With HSE06, we obtain for the N<sub>O</sub>-Na<sub>i</sub> associate in quartz (SiO<sub>2</sub>) (space group P3<sub>2</sub>21) (remark: the host may rearrange around N_O–Na_i(-2); some electrons of N_O–Na_i(-2) may be the host's own; the host may rearrange around Na_i(-1)) a binding energy E<sub>b</sub> (energy released on pairing) for N<sub>O</sub>′ + Na<sub>i</sub>′ → (N<sub>O</sub>-Na<sub>i</sub>)′′ of -0.09 eV. Calculations on ScMn<sub>3</sub>C<sub>2</sub> (space group Amm2) with r2SCAN + spin-orbit coupling yield an orbital magnetic moment of scandium with spins along c of -0.001 μB and an orbital moment μ<sub>L</sub> of Sc for spins parallel to the a axis of -0.002 μB.